We ran r2SCAN on C7H14ClNO6 (P-1) and found that its r2SCAN Eg w/o SOC is 4.38 eV.
We ran r2SCAN on CaGeSe2 (Pmc21) and found that its r2SCAN Eg w/o SOC is 0.80 eV.
We ran r2SCAN on Na2PdSe2 (Immm) and found that its r2SCAN Eg w/o SOC is 0.46 eV.
When CaBi2SnO6 (R3) is calculated with r2SCAN, the r2SCAN Eg w/o SOC is 3.50 eV.
When ordered Mg0.5Hg0.5Se (Pmn21) is calculated with r2SCAN, the r2SCAN Eg w/o SOC is 0.90 eV.
We ran r2SCAN on Rb3SbSe4 (Pnma) and found that its r2SCAN Eg w/o SOC is 1.81 eV.
When SrTc2O8 (R-3) is calculated with r2SCAN, the r2SCAN Eg w/o SOC is 3.62 eV.
When Li(NH3)B3H8 (Cc) is calculated with r2SCAN, the r2SCAN Eg w/o SOC is 6.62 eV.
We ran r2SCAN on antifluorite K2Se and found that its r2SCAN Eg w/o SOC is 2.59 eV.
We ran r2SCAN on Zn2V2O7 (P-1) and found that its r2SCAN Eg w/o SOC is 2.43 eV.
We ran r2SCAN on Na2Cu4S3 (C2/m) and found that its r2SCAN Eg w/o SOC is 0.13 eV.
When C2H6Br2S (P21/c) is calculated with r2SCAN, the r2SCAN Eg w/o SOC is 2.74 eV.
When C14H26N4O10 (P-1) is calculated with r2SCAN, the r2SCAN Eg w/o SOC is 3.42 eV.
When C14H15ClN2OPd (P-1) is calculated with r2SCAN, the r2SCAN Eg w/o SOC is 2.70 eV.
When BiBSe3O9 (P21/c) is calculated with r2SCAN, the r2SCAN Eg w/o SOC is 3.86 eV.
We ran r2SCAN on CaVO2(PO4) (P21/c) and found that its r2SCAN Eg w/o SOC is 2.65 eV.
When C14H24N2O16S2 (P-1) is calculated with r2SCAN, the r2SCAN Eg w/o SOC is 3.39 eV.
When C10H12ClN3O (P-1) is calculated with r2SCAN, the r2SCAN Eg w/o SOC is 3.25 eV.
We ran r2SCAN on Y2Ti3O9 (Pnma) and found that its r2SCAN Eg w/o SOC is 2.75 eV.
We ran r2SCAN on inverse perovskite Rb3AuO and found that its r2SCAN Eg w/o SOC is 0.24 eV.
We ran r2SCAN on C34H28N6O2 (P-1) and found that its r2SCAN Eg w/o SOC is 3.24 eV.
We ran r2SCAN on C20H36N4O10 (P-1) and found that its r2SCAN Eg w/o SOC is 5.09 eV.
We ran r2SCAN on C6H8CdClO3P (C2/c) and found that its r2SCAN Eg w/o SOC is 3.98 eV.